{"formula": "olivine LiFePO4", "xc": "HSE06 hybrid DFT", "calculated band-gap energy [eV]": 4.14}
{"formula": "monoclinic TaNi3", "sg": "P21/m", "xc": "r2SCAN meta-GGA", "resistivity × MFP, worst axis [×10⁻¹⁶ Ω m²]": 35.1}
{"formula": "cubic GdAgCu4", "sg": "F-43m", "case": "Au_Cu, 1 out of 16", "xc": "HSE06 hybrid DFT", "density of states within about 0.4 eV of the Fermi energy [states/eV per atom]": 0.382, "spin polarisation near the Fermi level [%]": -12.15, "cell spin magnetic moment [μB]": 29.83, "largest local magnetic moment (spin contribution) [μB]": 7.163}
{"formula": "cubic BN (110) on top of monoclinic Nb2O5 (100)", "xc": "r2SCAN+rVV10", "ideal work of separation (W_sep) [J/m^2]": 1.10, "shortest film–substrate distance [Å]": 1.47, "potential step due to the interface dipole [eV]": 0.934}
{"formula": "monoclinic Tb2Al3Si2", "sg": "C2/m", "xc": "r2SCAN meta-GGA", "mean Bader effective charge QB of Tb [e]": 1.33, "mean Bader effective charge QB of Al [e]": 0.31, "mean Bader effective charge QB of Si [e]": -1.79}
{"formula": "tetragonal Ir2TiAl", "sg": "P4/mmm", "xc": "r2SCAN meta-GGA", "modulus of rigidity (G) [GPa]": 118, "Young modulus [GPa]": 306, "Poisson ratio": 0.29, "volumetric mass density [g/cm3]": 13.4, "bulk modulus (K) [GPa]": 247, "elastic anisotropy index Aᵁ": 0.25}
{"formula": "monoclinic K2NpSnS4", "sg": "P2/m", "xc": "r2SCAN+rVV10 shifted to the HSE06 gap", "refractive index (589 nm, 29° from c)": 2.39, "b-axis refractive index at 589 nm": 2.62, "n (λ = 589 nm, E at 11° to a)": 2.80}
{"formula": "tetragonal AgCo5O8", "sg": "I-4m2", "xc": "r2SCAN+U", "remark": "the magnetic order is undecided", "maximum atomic magnetic moment μ_max [μB]": 2.50}
{"formula": "monoclinic Mn3Au11", "sg": "C2/m", "case": "(001) face, terminated by half a plane of Au over Au, Au, Mn, Au, Au, Au and Mn", "xc": "r2SCAN meta-GGA", "work function [eV]": 4.81}
{"formula": "EuZrS3", "sg": "Pnma", "case": "at 600 K", "xc": "r2SCAN meta-GGA", "percentage ratio of third-order to harmonic forces under classical thermal sampling": 26, "Γ_4ph as a percentage of Γ_total for heat-carrying phonons": 22, "coherence contribution to lattice thermal conductivity in percent": 26}
{"formula": "pentlandite-type Co8PdS8", "xc": "r2SCAN meta-GGA", "highest spin moment in any atom-centred sphere [μB]": 0.54}
{"formula": "rhombohedral Na4Sc3US8", "sg": "R-3m", "xc": "r2SCAN meta-GGA", "atomic volume [Å³ per atom]": 21.0}